crystal; space group; functional; dω_max/dP [cm-1/GPa]; −d ln ω_max/d ln V; minimum mode Grüneisen parameter for frequencies at or above 50 cm-1; bulk modulus [GPa]
PtCu₇; Fm3̄m; DFT (r2SCAN); 3.5; 2.37; 1.3; 177
selenium disulfide (SeS₂); P1; r²SCAN+rVV10; -0.7; -0.01; -0.03; 10
Zr₃GeO₈; I4̄2m; DFT (r2SCAN); 3.2; 0.92; -0.07; 217
double perovskite Sr₂SmSbO₆; -; DFT (r2SCAN); 6.4; 1.24; 0.2; 141
BaAg₅; P6/mmm; DFT (r2SCAN); 5.9; 2.10; 0.1; 61
MoO(PO₄); P4/n; r²SCAN+U+rVV10; -0.1; 0.00; -0.59; 59
ordered Cd₀.₇₅Zn₀.₂₅S; P4̄3m; DFT (r2SCAN); 6.6; 1.43; -2.2; 65
Hf4TiC5; I4/m; DFT (r2SCAN); 3.3; 1.21; 1.18; 245
KNa₂GaO₃; Pnma; DFT (r2SCAN); 11.0; 0.92; -0.2; 62
monoclinic silver carbonate; -; DFT (r2SCAN); 6.9; 0.21; -0.2; 46
RbPdAlF₆; Pnma; DFT (r2SCAN); 4.0; 0.23; -0.2; 39
CaCu4Al8; I4/mmm; DFT (r2SCAN); 6.6; 1.80; 0.89; 104